Simulation summary

## NaScGe2O6 pyroxene
DFT (r2SCAN) results
C46: 4.1 GPa

## ScHf5Zn6 (space group Immm)
DFT (r2SCAN) results
C44: 86.5 GPa
C55: 23.0 GPa
C66: 86.7 GPa

## CrW2TeO12 (space group P1)
DFT (r2SCAN) results
C44: 60.7 GPa
C55: 61.0 GPa
C66: 118 GPa
C14: -24.9 GPa
C15: -1.7 GPa
C16: -1.3 GPa

## monoclinic bismuth titanate
DFT (r2SCAN) results
C46: 3.8 GPa